DFT results

Within DFT-PBE, B2 PtAl [Pm-3m] is found to have a unit cell volume (2 atoms) of 29.56 Å³.

Within r²SCAN+U, Ni2WO5 [P4mm] is found to have a unit cell volume of 100.6 Å³, a number of atoms in the cell of 8 and a volume per atom of 12.58 Å³.

Cs2Au2Zr2PN3 [Fmm2] was studied in DFT-PBE, where its unit cell volume (40 atoms) equals 1112 Å³ and its volume per atom equals 27.79 Å³.

Within r²SCAN+rVV10, ordered Hf1.5Zr1.5N4 [R-3m] is found to have a unit cell volume (hexagonal axes, 42 atoms) of 560.3 Å³ and a volume per atom of 13.34 Å³.

Within DFT-PBEsol, CsBaAsP6 [P21] is found to have a unit cell volume of 544.9 Å³, a number of atoms in the cell of 18 and a volume per atom of 30.27 Å³.

Zr5W [C2/m] was studied in DFT-r2SCAN, where its unit cell volume (Z = 2) equals 262.6 Å³.

Within DFT-PBEsol, TaRhCu2 [I-4m2] is found to have a unit cell volume of 107.0 Å³ and a number of formula units Z of 2.

CeC [Fm-3m] was studied in DFT-r2SCAN, where its unit cell volume equals 140.2 Å³ and its number of formula units Z equals 4.